{"compound": "GaSc₄Te₂Se", "space_group": "P2/m", "system": "neutral Te interstitial, supercell of 32 atoms", "method": "r2SCAN+SOC", "remark": "doubtful: a label or description may not fit the structure that was computed", "density of electronic states g(E) within roughly 0.4 eV on either side of the Fermi level [states/eV per atom]": 0.455}
{"compound": "WTiS₂Se₂", "space_group": "P3̄m1", "system": "under biaxial strain of -0.5% in the (0001) plane", "method": "OFR2", "density of electronic states g(E) within roughly 0.4 eV on either side of the Fermi level [states/eV per atom]": 0.249}
{"compound": "Ga₆Ir₂CeLa", "space_group": "Amm2", "method": "LDA", "density of electronic states g(E) within roughly 0.4 eV on either side of the Fermi level [states/eV per atom]": 1.102, "LaIrGa₃–CeIrGa₃ mixing energy (I4mm endmembers as reference) [meV atom⁻¹]": 4.302}
{"compound": "Al₂Ga₄Sb₅As", "space_group": "C222", "method": "r2SCAN", "density of electronic states g(E) within roughly 0.4 eV on either side of the Fermi level [states/eV per atom]": 0.360, "Γ-point frequency of the computational cell's topmost phonon branch [cm-1]": 266.4}
{"compound": "Pt₂Ta₂Se₅Te₃", "space_group": "P3m1", "system": "P substituting for Se (site 5 of 5), 1/20 substitution", "method": "r2SCAN+D3(BJ)", "density of electronic states g(E) within roughly 0.4 eV on either side of the Fermi level [states/eV per atom]": 0.384}
{"compound": "Ga₇Fe₅", "space_group": "I4mm", "system": "with the lattice vectors of Fe₅Sn₇", "method": "r2SCAN", "density of electronic states g(E) within roughly 0.4 eV on either side of the Fermi level [states/eV per atom]": 0.507, "DOS spin polarization near E_F [%]": -27.74, "maximum spin magnetic moment on a single atom [μB]": 2.940}
{"compound": "Mn₂BaN₃", "space_group": "Cmcm", "method": "r2SCAN", "density of electronic states g(E) within roughly 0.4 eV on either side of the Fermi level [states/eV per atom]": 0.533}
{"compound": "Ta2TiNb12", "space_group": "I4/m", "system": "-2.25% uniaxial strain along [001]", "method": "HSEsol", "density of electronic states g(E) within roughly 0.4 eV on either side of the Fermi level [states/eV per atom]": 1.191}
{"compound": "Mo₃Ti₂Si₄", "space_group": "P2₁/c", "system": "Al substituting for Si (next to 4 Mo, 1 Si and 4 Ti), 1/16 substitution", "method": "HSE06", "density of electronic states g(E) within roughly 0.4 eV on either side of the Fermi level [states/eV per atom]": 0.484}
{"compound": "Zr3Fe2Cu2P4", "space_group": "P-3m1", "system": "Ta substituting for Zr (next to 6 Cu and 6 P), 1 in 9", "method": "SOGGA11", "density of electronic states g(E) within roughly 0.4 eV on either side of the Fermi level [states/eV per atom]": 0.585}
{"compound": "Ni₇Pd₂Fe₂Mn", "space_group": "Pmm2", "system": "under biaxial strain of +3% in the (001) plane", "method": "r2SCAN", "density of electronic states g(E) within roughly 0.4 eV on either side of the Fermi level [states/eV per atom]": 0.586, "DOS spin polarization near E_F [%]": -52.10, "maximum spin magnetic moment on a single atom [μB]": 3.743}
{"compound": "Ni₉FeV₂", "space_group": "Immm", "method": "r2SCAN", "density of electronic states g(E) within roughly 0.4 eV on either side of the Fermi level [states/eV per atom]": 0.868, "DOS spin polarization near E_F [%]": -22.66, "Γ-point frequency of the computational cell's topmost phonon branch [cm-1]": 275.9, "maximum spin magnetic moment on a single atom [μB]": 3.235, "VNi₃–FeNi₃ mixing energy (I4/mmm endmembers as reference) [meV atom⁻¹]": 25.57}
{"compound": "VTaHfC₂", "space_group": "R3m", "system": "neutral Ta-on-Hf antisite defect, supercell of 35 atoms", "method": "optB86b-vdW", "density of electronic states g(E) within roughly 0.4 eV on either side of the Fermi level [states/eV per atom]": 0.399}
{"compound": "Hf3ZrMo2N6", "space_group": "P-6m2", "method": "MS-PBEl", "density of electronic states g(E) within roughly 0.4 eV on either side of the Fermi level [states/eV per atom]": 0.502}
{"compound": "Ru₂YGe₂", "space_group": "I4/mmm", "system": "As substituting for Ge, 1/10 substitution", "method": "PBEsol", "density of electronic states g(E) within roughly 0.4 eV on either side of the Fermi level [states/eV per atom]": 0.522}
{"compound": "TiZr₂N₂", "space_group": "C2/m", "method": "LDA", "density of electronic states g(E) within roughly 0.4 eV on either side of the Fermi level [states/eV per atom]": 0.464}